Calculated properties

Crystal & Symmetry & Method & Result \\
\hline
AuLiSe2 & C2/m & r2SCAN+rVV10 & cell volume 173.3 Å³; number of atoms in the cell 8 \\
fluorite-type CoSi2 & Fm-3m & PET-OMat-S (machine-learned potential) & unit cell volume (Z = 4) 153.7 Å³; volume per atom 12.81 Å³ \\
Fe3Mn & Pmm2 & r²SCAN & conventional cell volume 39.89 Å³; number of atoms in the cell 4 \\
Al2Hf6Mn & P-62m & r²SCAN & unit-cell volume 177.8 Å³; number of atoms in the cell 9 \\
tantalum nitride (TaN) & I41md & GGA-PBEsol & volume of the conventional unit cell 85.05 Å³; number of atoms in the cell 8 \\
CMoNTi & R3m & SevenNet-0 (machine-learned potential) & unit cell volume (hexagonal axes, 12 atoms) 120.2 Å³ \\
Ga2GeP4Zn & I-4 & r²SCAN & cell volume 321.0 Å³; number of formula units Z 2 \\
N4Ra4V & P-1 & r2SCAN+rVV10 & cell volume 436.0 Å³; number of atoms in the cell 18 \\
CuHf2Rh & P4/mmm & PET-OMAD-S (machine-learned potential) & unit cell volume 66.63 Å³; number of atoms in the cell 4 \\
N2TaZr & P-62m & rMS-RPBEl & volume of the unit cell 138.4 Å³; number of atoms in the cell 12; volume per atom 11.54 Å³ \\
AsCu2Hf2PSiSn & I212121 & SevenNet-0 (machine-learned potential) & unit cell volume 536.4 Å³; number of formula units Z 4; volume per atom 16.76 Å³ \\
AlGa2P3 & P3m1 & GGA-PBEsol & volume of the unit cell (Z = 1) 121.2 Å³ \\